Compound	Symmetry	Theory	Remark	Result
Hf4VGa3	I4/mcm	SevenNet-0 (machine-learned potential)	-	volume of the conventional unit cell (32 atoms) 587.7 Å³
Zn4SeS3	P-43m	SCAN	-	volume of the unit cell 160.8 Å³; number of formula units Z 1
half-Heusler ZrNiSn	F-43m	r²SCAN	-	unit cell volume (Z = 4) 228.6 Å³
CsKBrI	R3m	PBEsol+D3	-	cell volume V (hexagonal axes) 510.2 Å³; number of formula units Z 3; volume per atom 42.52 Å³
BaS2	C2/c	WC	-	volume of the conventional unit cell (Z = 4) 342.8 Å³
LaAgO2	P63/mmc	r²SCAN	-	unit-cell volume (Z = 2) 155.5 Å³
Ti3Pt3GeSi2	P-6	MACE-MPA-0 (machine-learned potential)	-	unit cell volume 137.0 Å³; number of atoms in the cell 9; volume per atom 15.22 Å³
Ti2GaN	R-3m	r²SCAN	-	volume of the conventional unit cell (hexagonal axes, 12 atoms) 155.1 Å³
rock salt InN	Fm-3m	GFN1-xTB (tight binding)	-	unit cell volume (8 atoms) 114.8 Å³; volume per atom 14.34 Å³
TiCo2Pt	P4/mmm	mBEEF	doubtful	conventional cell volume 51.34 Å³; number of atoms in the cell 4; volume per atom 12.83 Å³
SiI4	I-43m	SevenNet-l3i5+D3(BJ) (machine-learned potential)	-	unit cell volume 476.7 Å³; number of formula units Z 2; volume per atom 47.67 Å³
CdHg3Te4	I-42m	PET-OMat-S (machine-learned potential)	-	cell volume V (16 atoms) 590.3 Å³
BaAg2As2	P4/mmm	r²SCAN	-	unit-cell volume 119.4 Å³; number of atoms in the cell 5
potassium blue bronze (K3Mo10O30)	-	RPBE	-	cell volume V 1390 Å³; number of atoms in the cell 86
Pd3AgGe	P21/c	r²SCAN	-	unit cell volume 928.2 Å³; number of formula units Z 12
CaLaPt5Ge2	P4/mmm	r²SCAN	-	volume of the conventional unit cell 168.6 Å³; number of formula units Z 1